Calculated properties

Ba3SrBiO6 (space group R-3), neutral Bi vacancy, site 3b at 0 0 0.5, Bi-rich; DFT (r2SCAN); unrelaxed defect formation energy: 5.66 eV; Δμ_tot: 1 μ_B
CaIn2Ge2 (space group No. 164), La substitutional on Ca, 1 in every 6 substituted; AM05; average DOS within approximately ±0.4 eV of the Fermi level: 0.236 states/eV per atom
Ni5Ge (space group C2/m); BEEF-vdW; average DOS within approximately ±0.2 eV of the Fermi level: 1.244 states/eV per atom; spin polarisation in the vicinity of the Fermi level: -32.39 %; maximum site-projected spin moment: 0.225 μ_B
hexagonal AlB2(10-12) on top of tetragonal NbAs(001), fit 4; r2SCAN+rVV10; shortest distance across the interface: 2.08 angstrom; work function of AlB2 minus that of NbAs: 0.976 eV
Mn (space group I-43m), (211) surface, ending in 4 Mn (out of 6 Mn) over 2 Mn; DFT (r2SCAN); electron work function: 4.06 eV; vs experiment: Mn (I-43m): work function 3.95 eV (approximate, photoelectric threshold)
Ba3SrSi2 (space group Pmc21), electrons; HSE06+SOC; thermoelectric power at 600 K and a carrier density of 1e+18 cm⁻³: -495 μV/K; thermoelectric power at 600 K and a carrier density of 1e+19 cm⁻³: -321 μV/K; thermoelectric power at 600 K and a carrier density of 1e+20 cm⁻³: -150 μV/K; thermoelectric power at 600 K and a carrier density of 1e+21 cm⁻³: -69 μV/K
LaRh5P2 (space group No. 71); DFT (r2SCAN); P 3p PDOS per atom integrated over occupied states: 3.3; band center ε_3p − EF of occupied P states: -5.33 eV
BaCaPdO3 (space group C2/m); DFT (r2SCAN); elastic constant C44: 32.4 GPa; elastic constant C55: 46.5 GPa; elastic constant C66: 58.9 GPa; elastic constant C15: 24.6 GPa; elastic constant C25: 2.1 GPa; elastic constant C35: 0.7 GPa